Simulation summary

## BaAgInSe3 [P21/m], holes
HSE06+SOC results
highest power factor over relaxation time (300 K): 6.7 ×10¹⁰ W/(m K² s)
highest power factor over relaxation time (600 K): 13 ×10¹⁰ W/(m K² s)
highest power factor over relaxation time (900 K): 16 ×10¹⁰ W/(m K² s)

## MgZn2Se3 [No. 9], electron carriers
HSE06+SOC results
highest power factor over relaxation time (300 K): 1.6 ×10¹⁰ W/(m K² s)
highest power factor over relaxation time (600 K): 4.5 ×10¹⁰ W/(m K² s)
highest power factor over relaxation time (900 K): 8.0 ×10¹⁰ W/(m K² s)

## BaY2ZnO5 [Pnma], electrons
r2SCAN+SOC results
highest power factor over relaxation time (300 K): 7.8 ×10¹⁰ W/(m K² s)
highest power factor over relaxation time (600 K): 17 ×10¹⁰ W/(m K² s)
highest power factor over relaxation time (900 K): 23 ×10¹⁰ W/(m K² s)

## SrYCuTe3 [No. 63], p-type conduction
HSE06+SOC results
highest power factor over relaxation time (with a coefficient of at least 100 microvolt per K, 300 K): 3.3 ×10¹⁰ W/(m K² s)